Computed values

compound  symmetry  case  theory  ΔH_sol(F on N site) [eV]  enthalpy of solution of F substituting for N at the solubility limit [eV]  volume change per F atom substituting for N [Å^3]
hexagonal Ta2GaN  P63/mmc  dilute solid solution of fluorine  r2SCAN  -0.36  3.70  3.5